formula, functional, remark, result
"a-Al–Hf–O–N (28.9 at.% Al, 12.4 at.% Hf, 39.9 at.% O and 18.8 at.% N)", r2SCAN+rVV10, a learned potential made the glass, site-averaged Al Born charge 2.81 e; site-averaged Hf Born charge 4.54 e; site-averaged N Born charge -2.63 e; site-averaged O Born charge -2.21 e
a-GeSeS (atomic ratio Ge:Se:S = 48:32:20), r2SCAN+rVV10, a learned potential made the glass, site-averaged Ge Born charge 2.20 e; site-averaged S Born charge -2.12 e; site-averaged Se Born charge -1.94 e